crystal	symmetry	functional	effective mass of electrons [m₀]
PtRbAtO6	P312, no. 149	DFT-r2SCAN	3.60
GdLaS3	Pnma, no. 62	DFT-r2SCAN	0.49